Nb3IrPt2 (P4/mmm); r²SCAN; ρλ figure of merit along the worst transport axis: 15.9 ×10⁻¹⁶ Ω m²
HgCrO4 (Cmcm), holes; HSE06+SOC; S at carrier concentration 1e+18 cm⁻³ and T = 600 K: 698 μV/K; S at carrier concentration 1e+19 cm⁻³ and T = 600 K: 501 μV/K; S at carrier concentration 1e+20 cm⁻³ and T = 600 K: 312 μV/K; S at carrier concentration 1e+21 cm⁻³ and T = 600 K: 161 μV/K
HgZn4Te5 (R3m), +1% uniaxial strain along [0001]; HSE; calculated smallest direct gap: 1.224 eV
ordered Zr0.5Ti1.5C (P-3m1, #164); r²SCAN; calculated E_g: 0.00 eV
Mg2ZnCrN4 (I-42m, #121); r²SCAN; mean atomic volume: 11.7 Å³/atom
YbP5 (P21/m, #11); r²SCAN; bare plasma frequency ω_pl: 1.10 eV; rms Fermi velocity ⟨v_F²⟩^(1/2): 1.13 ×10⁵ m/s; λ × ρ_0: 69.9 ×10⁻¹⁶ Ω m²; smallest principal plasma frequency: 0.88 eV; max. plasma freq.: 1.44 eV; best-axis ρλ: 47.3 ×10⁻¹⁶ Ω m²
ScPt5Si (P4/mmm, #123); PBEsol+SOC; plasma frequency along the a axis: 4.3 eV; ω_p (E ∥ c): 3.2 eV
Sc2Ni9Al (P4/mmm, #123); r²SCAN; magnetic moment per atom: 0.17 μ_B/atom